Simulation summary

1. K2Se2S (space group Cmc2_1, no. 36): r2SCAN+rVV10 magnetic moment per atom 0.00 Bohr magnetons per atom
2. MgInAlO4 (space group R3m): DFT-r2SCAN calculated E_g^dir 3.524 eV
3. K2GeP2 (space group Ibam, no. 72): HSEsol magnetic moment per atom 0.00 Bohr magnetons per atom
4. ZrCoAs (space group F-43m, no. 216): SevenNet-0 (machine-learned potential) lowest Γ-point phonon frequency excluding acoustic modes (imaginary reported as negative) 150.1 cm-1
5. Ga2SiAs2 (space group Imm2): DFT-r2SCAN r2SCAN-calculated ε_inf 11.85
6. KCrCl3 (space group Cc, no. 9): a study of an altermagnet's splitting in HSE06 (with r2SCAN+U+rVV10's k-mesh correction) (remark: from a coarse k-mesh) mean altermagnetic spin-splitting energy calculated with the HSE06 hybrid functional 0.078 eV
7. Zr2TcAg (space group P4/mmm, no. 123): DFT-PBE magnetic moment per atom 0.00 Bohr magnetons per atom
8. Hf3S5Se (space group P3m1, no. 156), Sb(S) (site 5 of 5), on 1 of 20 sublattice sites: vdW-DF-cx (remark: doubtful: it includes the strain energy of another functional's geometry) substitutional energy 3.44 eV